Calculated properties

ScIrCoIn (F-43m) / rSCAN / DOS near EF (about ±0.2 eV) 0.359 states/eV per atom / mean magnitude of the group velocity on the Fermi surface 2.884 10⁵ m/s
Mg2FeCoGe2 (No. 72) / r2SCAN / worst-axis resistivity scaling figure of merit ρ0 × λ 56.6 ×10⁻¹⁶ Ω m² / current spin polarization 50 %
CsVP2S7 (C2), at 300 K / r2SCAN / 50% thermal conductivity accumulation frequency at 100 nm grain size 54 cm-1 / 90% thermal conductivity accumulation frequency at 100 nm grain size 255 cm-1
Cd2MgCaSe4 (No. 10) / r2SCAN / calculated density 5.403 g/cc / nearest-neighbor distance averaged over all atoms 2.825 Å / a-axis length 6.951 Å / cell length b 4.051 Å / cell parameter along the c axis 7.007 Å / cell angle beta (conventional cell) 109.5 °
AlAs0.9375P0.0625/GaP0.875Sb0.125 heterostructure, pseudomorphic on GaAs(001) / HSE06 + spin-orbit coupling / conduction-band edge of the second layer above that of the first layer 0.056 eV / valence-band edge of the first layer above that of the second layer -0.540 eV / calculated Eg(first layer) 1.987 eV / calculated Eg(second layer) 1.502 eV
Ba2SrCdTe4 (No. 65) / r2SCAN / energy relative to the P2/m ordering 44.33 meV/atom
YIrZn2 (No. 62) / r2SCAN / real relative permittivity (n² − k²) at 633 nm 3.5 / imaginary part of the relative permittivity at 633 nm 17
SrPtGe3 (No. 107), lattice fixed to that of SrNiGe3 / PET-OMat-S (machine-learned potential) / lowest zone-center optical phonon frequency (negative if imaginary) 89.83 cm-1
Sr2Cu2MgO2Se2 (No. 139) / HSE06 / calculated band gap 2.38 eV
AuAsTe2 (No. 123) / r²SCAN+rVV10 / 400–700 nm absorption cross section per volume of a sphere in water in the small-particle limit 9.9 μm²/μm³ / 700–1350 nm absorption cross section per volume of a sphere in water in the small-particle limit 1.0 μm²/μm³
Hf2PdNi3Al2 (No. 115) / HSE06 / DOS near EF (about ±0.4 eV) 0.475 states/eV per atom
Al2GeSe4 (R-3m) / HSE06+D3 / calculated band gap 1.56 eV
monoclinic HfO2 (P21/c), S on O's site next to a vacancy of Hf / HSE06 (remark: the host may rearrange around S_O–v_Hf(+4); S_O–v_Hf(0) can rearrange into a lower defect; S_O–v_Hf can rearrange into a lower defect) / transition level (+4/0) above Ev 2.13 eV / transition level (+4/0) below Ec 3.55 eV
Mg2IrIn (No. 123) / r2SCAN / worst-axis resistivity scaling figure of merit ρ0 × λ 14.3 ×10⁻¹⁶ Ω m²
C6H6IP (P21/m) / HSE06+D3 / calculated band gap 3.63 eV
CaGeSeO6 (No. 149) / r²SCAN shifted to the HSE06 gap / lowest photon energy with direct absorption coefficient α_dir ≥ 1 μm⁻¹ 5.11 eV / calculated onset energy in excess of the band gap Eg 0.24 eV / lowest photon energy with direct absorption coefficient α_dir ≥ 10 μm⁻¹ 5.65 eV / coefficient of direct absorption for 589 nm light 0.00 per μm / ideal solar conversion efficiency of a 0.5 micron thick PV cell without phonon-assisted absorption 0.0 %